DFT results

| Crystal | Symmetry | Case | Theory | Remark | Result |
|---|---|---|---|---|---|
| BaCaSn | Pnma | CB electrons | HSE06+SOC | - | (PF/τ)_max (600 K) 15 ×10¹⁰ W/(m K² s); (PF/τ)_max (900 K) 22 ×10¹⁰ W/(m K² s) |
| Al2TiBr8 | C2/c | - | r²SCAN+U+rVV10 | - | shear modulus G 6.9 GPa; Young's modulus 17.5 GPa; Poisson coefficient 0.26; density 3.67 g/cm3; bulk modulus under hydrostatic loading 11.4 GPa; universal anisotropy index A^U 1.1 |
| defect chalcopyrite Ga2HgSe4 | - | CB electrons | HSE06+SOC | - | Seebeck coefficient at 900 K and a carrier concentration of 1e+18 cm⁻³ -404 uV/K; Seebeck coefficient at 900 K and a carrier concentration of 1e+19 cm⁻³ -216 uV/K; Seebeck coefficient at 900 K and a carrier concentration of 1e+20 cm⁻³ -89 uV/K |
| Rb2PdBr3Cl | Amm2 | - | r²SCAN+rVV10 | - | electron band mass 0.94 m_e |
| InN4ScY2 | Pmmm | - | PET-MAD-S 1.6 (machine-learned potential) | - | min. optical phonon freq. at Γ (imag. as negative) 83.35 cm-1 |
| KGaBiH | P3m1 | - | r²SCAN+rVV10 | - | main component V_zz of the EFG tensor at K 0.66 ×10²¹ V/m²; asymmetry parameter of the electric field gradient at K 0.00; size of the K NMR quadrupolar coupling C_Q 0.969 MHz; highest NQR transition frequency for K 0.485 MHz; main component V_zz of the EFG tensor at Ga -5.18 ×10²¹ V/m²; asymmetry parameter of the electric field gradient at Ga 0.00 |
| Cu2S3SiTeZn | Cm | Te-site vacancy (V(Te)), in the growth that favours it most | r²SCAN with HSE06 band edges | further charges may be stable | energy of defect formation with the Fermi level at the gap centre 2.04 eV |
| orthorhombic Y2TiO5 | Pnma | - | HSE06 | - | high-frequency dielectric constant 3.84; index of refraction (n) 1.96; birefringence 0.026; optical reflectivity at photon energies below E_g 0.105; high-frequency polarizability α_∞ 12.4 Å³ per formula unit |
| wurtzite GaN | - | substitutional Mn on the Ga site (Mn(Ga)), in the growth that favours it most | r²SCAN with HSE06 band edges | - | defect formation energy of the -1 charge state for E_F at the valence band edge 3.31 eV |
| Ba2Re6S11 | R-3c | - | r2SCAN | - | shear modulus G 33.5 GPa; Young's modulus 85.3 GPa; Poisson coefficient 0.27; density 7.31 g/cm3; bulk modulus under hydrostatic loading 59.5 GPa; universal anisotropy index A^U 0.43 |
| a-Ge26As39S35 (at.%) | - | - | r²SCAN+rVV10 | a learned potential made the glass; its conductivities tend to be high | Cahill-Pohl minimum thermal conductivity at 300 K 0.41 W/m·K; κ_min (Cahill-Pohl, high-T limit) 0.42 W/m·K; compressional wave velocity 3.08 km/s; transverse acoustic velocity 1.74 km/s |
| BaMg3TiN4 | Cm | C on N's site, site 2a at 0.62 0 0.37 | r²SCAN with HSE06 band edges | - | ε(+/0) − E_v 0.54 eV; donor ionization energy (+/0) 2.78 eV; acceptor ionization energy (0/-) 1.26 eV; E_c − ε(0/-) 2.07 eV |